Computed values

According to r²SCAN, orthorhombic NiMn6Pd (#25) (remark: doubtful; another spin order may be lower) has a net moment per formula unit of 9.06 μB.
According to r²SCAN, orthorhombic Y2BeO4 (#70) has a magnetic moment of 0.00 μB/formula unit.
According to r²SCAN, orthorhombic Tm2TiO5 (#63) (remark: 4f moments left out) has a magnetic moment per formula unit of 0.00 μB.
According to r2SCAN+rVV10, orthorhombic Co2GeSe (#26) (remark: the magnetic order is undecided) has a net magnetic moment of 0.07 μB/formula unit.
At the r²SCAN level, Na2PtCuSn2 (P21/c) shows a total magnetic moment of 0.00 μB per formula unit.
According to r²SCAN, fluorite-type PtIn2 has a net magnetisation per formula unit of 0.00 μB.
According to LDA, orthorhombic CoPt2Cu3 (#47) (remark: another spin order may be lower) has a magnetic moment of 2.31 μB per formula unit.
At the TASK level, cubic MgMoF6 (#225) (remark: another spin order may be lower) shows a total spin moment of 2.00 μB/formula unit.
At the r2SCAN+U level, orthorhombic In2MoSbO8 (#65) shows a magnetic moment per formula unit of 0.00 μB.
At the PBEsol level, tetragonal HfMn2AsP (#129) (remark: another spin order may be lower) shows a total magnetic moment of 1.55 μB per formula unit.
According to r²SCAN, tetragonal K3Mn4Co4As7 (#123) has a magnetic moment per formula unit of 1.69 μB.
According to PBE, rhombohedral Ac4Pd5Bi (#166) has a total spin moment of 0.00 μB per formula unit.
According to r2SCAN+U+rVV10, V3(O2)F13 (C2) has a net magnetic moment of 0.00 μB per formula unit.
According to r²SCAN, hexagonal Hf2Ni2Sn (#194) has a total magnetic moment of 0.00 μB per formula unit.
At the r²SCAN level, orthorhombic Ba2Ta2O7 (#63) shows a magnetic moment per formula unit of 0.00 μB.
According to r²SCAN, hexagonal Ti6CN5 (#187) (remark: doubtful; another spin order may be lower) has a magnetic moment per formula unit of 3.21 μB.